Compound  Space group  Case  Theory  Result
cubic InY3O  Pm-3m  -  mBEEF  mean atomic volume 21.8 Å^3/atom
ZnNi4O5  Immm  (105) surface, ending in ZnNi4O5 over ZnNi4O5  r2SCAN+U  on-site magnetic moment μ of the outermost Ni atoms 1.65 Bohr magnetons
trigonal FeY6Si2S14  P3  -  DFT-r2SCAN  mean atomic volume 20.7 Å^3/atom
monoclinic Ta2Te3  P2_1/m  -  r2SCAN+rVV10  elastic modulus c11 39.4 GPa; elastic modulus c12 20.7 GPa; elastic modulus c13 23.5 GPa; elastic modulus c22 132 GPa; elastic modulus c23 39.3 GPa; elastic modulus c33 102 GPa
tetragonal ordered Mg0.5Zn2.5Ti2  P4/mmm  -  DFT-r2SCAN  mean atomic volume 15.7 Å^3/atom
triclinic C22H38N2O6S2  P-1  -  r2SCAN+rVV10  mean atoms-in-molecules (AIM) basin volume for C 9.8 Å3; mean atoms-in-molecules (AIM) basin volume for H 6.1 Å3; mean atoms-in-molecules (AIM) basin volume for O 17.4 Å3; mean atoms-in-molecules (AIM) basin volume for N 10.2 Å3; mean atoms-in-molecules (AIM) basin volume for S 5.1 Å3
tetragonal ZnLi2SiSe4  I-4  -  DFT-r2SCAN  distance to the convex hull 0.0 meV atom⁻¹; E_coh per atom 3.42 eV atom⁻¹; density 3.86 g/cc
orthorhombic ZrSc3P4  Cmmm  -  DFT-r2SCAN  Sc 3d orbital occupancy per atom 1.8; Zr 4d orbital occupancy per atom 2.9; P 3p orbital occupancy per atom 4.0; band center ε_3p − E_F of occupied P states -3.32 eV